rocksalt germanium monotelluride | r2SCAN+rVV10 | unit cell volume: 210.2 Å³ | number of atoms in the cell: 8
ordered Na0.5Li0.5BaPdH3 [P-3m1] | DFT-r2SCAN | volume of the unit cell: 185.6 Å³ | number of atoms in the cell: 12
MgHo2Te4 [Fd-3m] | DFT-r2SCAN | volume of the conventional unit cell (56 atoms): 1945 Å³ | volume per atom: 34.74 Å³
InCuBiSe4 [P63/mmc] | r2SCAN+rVV10 | unit cell volume (28 atoms): 698.6 Å³
TiGe4Te5 [Cm] | r2SCAN+D4 | unit cell volume: 548.8 Å³ | number of formula units Z: 2
cubic vanadium monocarbide | PET-OMAD-S (machine-learned potential) | volume of the conventional unit cell (8 atoms): 69.76 Å³
AgLi2SO4F [P-42m] | BLYP | unit cell volume: 115.6 Å³ | number of atoms in the cell: 9
LiFeSi2O6 [P21] | r2SCAN+U | cell volume V (Z = 8): 2156 Å³
InCs2Sb2 [Pnma] | r2SCAN+rVV10 | volume of the conventional unit cell (Z = 8): 1769 Å³
Ru2Li2Si2B [I4/mmm] | DFT-r2SCAN | volume of the conventional unit cell (Z = 2): 212.8 Å³
CrTiN2 [R-3m] | DFT-PBEsol | unit-cell volume (hexagonal axes, 12 atoms): 106.3 Å³ | volume per atom: 8.854 Å³
PbCdEu [P63mc] | DFT-PBEsol | volume of the conventional unit cell: 165.5 Å³ | number of atoms in the cell: 6